First-principles data

ZnGeAsP (space group I2$_1$2$_1$2$_1$)
functional: r²SCAN
remark: signs depend on the cell's orientation
d$_{14}$: -1.1 pC/N
d$_{25}$: -1.3 pC/N
d$_{36}$: -2.1 pC/N

Mg$_2$MnMoO$_6$ (space group P1)
functional: r2SCAN+U and HSE06
remark: signs depend on the cell's orientation
d$_{21}$: -0.3 pC/N
d$_{22}$: 1.2 pC/N
d$_{23}$: -0.2 pC/N
d$_{24}$: 6.3 pC/N
d$_{25}$: -2.9 pC/N
d$_{26}$: -1.5 pC/N

CuZn$_2$AlS$_4$ (space group I$\bar{4}$2m)
functional: r²SCAN
remark: signs depend on the cell's orientation
d$_{14}$: -3.1 pC/N
d$_{36}$: -2.6 pC/N

SrCaCr2O8 (space group I-4m2)
functional: r²SCAN
remark: signs depend on the cell's orientation
d$_{15}$: 3.9 pC/N
d$_{31}$: 0.3 pC/N

Ba2YGaS5 (space group Cmc21)
functional: r2SCAN+rVV10 and r2SCAN
remark: signs depend on the cell's orientation
d$_{15}$: 1.3 pC/N
d$_{24}$: 2.4 pC/N
d$_{31}$: -0.2 pC/N
d$_{32}$: 9.0 pC/N
d$_{33}$: -6.9 pC/N

ordered MgTe$_{0.5}$Se$_{0.5}$ (space group P3m1)
functional: r2SCAN+rVV10 and r2SCAN
remark: signs depend on the cell's orientation
d$_{15}$: 10.5 pC/N
d$_{22}$: -2.9 pC/N
d$_{31}$: 4.5 pC/N
d$_{33}$: -10.1 pC/N

AgMg2InTe4 (space group I-42m)
functional: r2SCAN+rVV10 and r2SCAN
remark: signs depend on the cell's orientation
d$_{14}$: 6.0 pC/N
d$_{36}$: 6.6 pC/N

Nb2P4O15 (space group P21)
functional: r²SCAN
remark: signs depend on the cell's orientation
d$_{34}$: 1.1 pC/N
d$_{36}$: -0.9 pC/N

Bi12MnO20 (space group C2)
functional: r2SCAN+U and PBEsol+U
remark: signs depend on the cell's orientation
d$_{14}$: -8.7 pC/N
d$_{16}$: -38.7 pC/N
d$_{21}$: -24.3 pC/N
d$_{22}$: -9.8 pC/N
d$_{23}$: 23.7 pC/N
d$_{25}$: 3.3 pC/N

BaLaBiNiO$_6$ (space group P1)
functional: r2SCAN+U and HSE06
remark: signs depend on the cell's orientation
d$_{11}$: -4.2 pC/N
d$_{12}$: 1.7 pC/N
d$_{13}$: -0.3 pC/N
d$_{14}$: 0.0 pC/N
d$_{15}$: -1.3 pC/N
d$_{16}$: 3.7 pC/N